Computed values

ThPtSn in F-43m, #216 (temperature: 600, carriers: holes, doping: 19) was studied in AMSET, without screening, in r2SCAN with spin-orbit coupling, where its AMSET-calculated hole mobility μ_h at 600 K equals 149 cm²/(V s), its p-type Seebeck coefficient S (10¹⁹ cm⁻³, 600 K, AMSET) equals 476 uV/K and its AMSET-calculated p-type power factor maximized over carrier concentration at 600 K equals 156.1 μW/(cm K²).
Ba3Sn2P4 in P21/c, #14 was studied in AMSET without the carriers' screening of phonons (r2SCAN's bands fitted to HSE06's, with spin-orbit coupling), where its AMSET-calculated hole mobility μ_h at 600 K equals 2 cm²/(V s), its AMSET-calculated p-type power factor maximized over carrier concentration at 600 K equals 2.7 μW/(cm K²), its p-type Seebeck coefficient S (10¹⁹ cm⁻³, 600 K, AMSET) equals 480 uV/K, its figure of merit zT at 600 K and optimal hole doping, using an assumed value of κ_l equals 0.15, its μ_h (AMSET, 600 K, second-best axis) equals 1 cm²/(V s) and its Fröhlich scattering rate for holes in the pristine material at 600 K equals 326.2 per ps.
Within AMSET without the carriers' screening of phonons (r2SCAN's bands fitted to HSE06's, with spin-orbit coupling), CuP2 in P21/c, #14 (temperature: 600, bands: hse06, carriers: holes, doping: 19) is found to have an AMSET-calculated hole mobility μ_h at 600 K of 296 cm²/(V s), a μ_h (AMSET, 600 K, second-best axis) of 350 cm²/(V s), a POP share of the total hole scattering rate at 600 K (pure crystal) of 55 %, a Fröhlich scattering rate for holes in the pristine material at 600 K of 6.0 per ps, a hole drift mobility μ computed using AMSET at a carrier density of 10¹⁹ cm⁻³ and 600 K of 143 cm²/(V s) and a p-type conductivity at p = 10¹⁹ cm⁻³ and 600 K (AMSET) of 229 S/cm.
Within AMSET, without screening, in r2SCAN with spin-orbit coupling, Tl2GeS3 in P-1, #2 (temperature: 600, carriers: holes, doping: 19) is found to have an AMSET-calculated hole mobility μ_h at 600 K of 2 cm²/(V s), a p-type Seebeck coefficient S (10¹⁹ cm⁻³, 600 K, AMSET) of 488 uV/K and an AMSET-calculated p-type power factor maximized over carrier concentration at 600 K of 4.2 μW/(cm K²).
Within AMSET without the carriers' screening of phonons (r2SCAN's bands fitted to HSE06's, with spin-orbit coupling), BiRuTe in P21/c, #14 (temperature: 600, bands: hse06, carriers: holes, doping: 19) is found to have an AMSET-calculated hole mobility μ_h at 600 K of 66 cm²/(V s), a μ_h (AMSET, 600 K, second-best axis) of 61 cm²/(V s), a POP share of the total hole scattering rate at 600 K (pure crystal) of 96 %, a Fröhlich scattering rate for holes in the pristine material at 600 K of 40.3 per ps, a hole drift mobility μ computed using AMSET at a carrier density of 10¹⁹ cm⁻³ and 600 K of 58 cm²/(V s) and a p-type conductivity at p = 10¹⁹ cm⁻³ and 600 K (AMSET) of 93 S/cm.
Within AMSET without the carriers' screening of phonons (r2SCAN's bands fitted to HSE06's, with spin-orbit coupling), Mg3HgTe4 in P-43m, #215 is found to have an AMSET-calculated hole mobility μ_h at 600 K of 9 cm²/(V s), an AMSET-calculated p-type power factor maximized over carrier concentration at 600 K of 8.0 μW/(cm K²), a p-type Seebeck coefficient S (10¹⁹ cm⁻³, 600 K, AMSET) of 420 uV/K, a figure of merit zT at 600 K and optimal hole doping, using an assumed value of κ_l of 0.36, a μ_h (AMSET, 600 K, second-best axis) of 9 cm²/(V s) and a Fröhlich scattering rate for holes in the pristine material at 600 K of 220.1 per ps.